Computed values

UH2Te (No. 59)
functional: r²SCAN
cohesive energy Ec: 3.79 eV per atom
mass density: 9.95 g cm⁻³
DFT+SOC formation energy: -0.692 eV per atom

CdZn3S2Se2 (No. 6)
functional: PET-MAD-S 1.6 (machine-learned potential)
Hill shear modulus: 26.09 GPa
Hill Young's modulus EH: 68.87 GPa
Poisson's ratio (Hill): 0.320
longitudinal wave velocity of the polycrystalline aggregate: 4.489 km/s
transverse acoustic velocity vT in polycrystalline form: 2.310 km/s
elastic-constant Debye temperature TD: 272.7 K

BaSrCdAs2 (No. 36)
functional: r2SCAN+rVV10
⟨V_Bader⟩(Ba): 30.1 Å³
⟨V_Bader⟩(Sr): 19.6 Å³
⟨V_Bader⟩(Cd): 23.4 Å³
⟨V_Bader⟩(As): 38.6 Å³

Ca2PtZn2 (No. 15)
functional: r²SCAN
Vzz at the Ca nucleus: 1.00 ×10²¹ V/m²
electric field gradient asymmetry η at the calcium nucleus: 0.70
magnitude of CQ(Ca): 0.982 MHz
highest Ca NQR frequency: 0.200 MHz
Vzz at the Zn nucleus: 7.61 ×10²¹ V/m²
electric field gradient asymmetry η at the zinc nucleus: 0.49

AgMg2GaO4 (I-42m), +2.25% shear strain between [001] and [100]
functional: PET-OMAD-S (machine-learned potential)
strain energy: 0.912 meV per atom
τ: 1.023 GPa

Mg2MnTaO6 (No. 1)
functional: HSE
computed band-gap energy: 2.56 eV

Ba2Sn (No. 225)
functional: HSE
computed direct gap Eg^dir: 0.50 eV

HgZn5S6 (P3m1)
functional: GGA-PBEsol
lowest ω_opt(Γ) (< 0 if imaginary): 25.14 cm⁻¹

Ba2FeInO6 (No. 123)
functional: r2SCAN+U
In 5p orbital occupancy per atom: 0.7
DOS-weighted average of E − EF over occupied In 5p states: -3.41 eV
O 2p orbital occupancy per atom: 5.1
DOS-weighted average of E − EF over occupied O 2p states: -1.78 eV

In4Ga5 (No. 139)
functional: r²SCAN
average net Bader charge per In atom: 0.12 e
average net Bader charge per Ga atom: -0.10 e

LuPtAl (P-62m)
functional: r2SCAN with the coupling to phonons
electronic heat capacity coefficient γel (r2SCAN functional): 5.05 mJ/(mol K²)

Li2BeSiO4 (C2221)
functional: r²SCAN
dominant Raman mode frequency: 893 cm⁻¹
area % of the strongest Raman peak: 32
Raman scattering efficiency of the most intense mode: 18 ×10⁻⁹ per cm per sr
Raman scattering efficiency integrated over the whole spectrum: 57 ×10⁻⁹ per cm per sr
average electronic permittivity εel: 2.63

LaCu7Zn5 (Imm2)
functional: r²SCAN
CIE L*: 85
color coordinate a*: 5
colour coordinate b*: 6
C*ab: 7

Cs3BaGe2Cl9 (No. 164)
functional: r2SCAN+rVV10
E(VB) − E(VB−1): 2.07 eV

Zr4NSe5 (No. 12)
functional: r²SCAN
formation energy: -1.57 eV per atom

film of t-ZrO2(001) on ScNiSb(110), coincidence cell 2
functional: r2SCAN+rVV10 with HSE06 band edges
barrier height for holes going from ZrO2 to ScNiSb: -4.58 eV
barrier height for electrons going from ScNiSb to ZrO2: 0.756 eV

Mn3Pt (No. 139)
functional: r²SCAN
dip position in the reflection spectrum: 390 nm
reflectivity at the bottom of the spectral dip: 46 %

YMg11Zn (C2/m)
functional: r²SCAN
electron count per formula unit in the interstitial region: 4.58

Nb3B2 (No. 127), dilute Zr substitutional on Nb (ZrNb)
functional: r²SCAN
solution energy E_sol at solute saturation: 0.31 eV
volume change ΔV: 3.4 Å³ per solute atom

beta-Na2ThF6 (10-10), outermost layer F, subsurface Na, from the bulk band edges
functional: r²SCAN
surface EA: 0.98 eV

HoSbBr6 (No. 5)
functional: r2SCAN+rVV10
remark: 4f levels left out
computed direct gap Eg^dir: 3.37 eV
computed energy gap including spin-orbit interaction: 3.05 eV
computed spin-orbit-corrected direct band-gap energy: 3.10 eV

K2PdPt3S6 (R-3m)
functional: optB86b-vdW
atomic volume: 22.6 Å³/atom

Y2Fe2Ga (No. 71), same cell size and shape as Y2Ru2Ga
functional: HSE
lowest ω_opt(Γ) (< 0 if imaginary): -36.83 cm⁻¹

BaLa4S5 (C2/m)
functional: r2SCAN+rVV10
Vzz at the Ba nucleus: 3.16 ×10²¹ V/m²
electric field gradient asymmetry η at the barium nucleus: 0.27
magnitude of CQ(Ba): 18.0 MHz
highest Ba NQR frequency: 9.11 MHz